Task: estimate the r2SCAN+rVV10 with HSE06 band edges result for Ag(001) on Si2N2O(010) (sinoite structure).
Answer: electron barrier 4.12 eV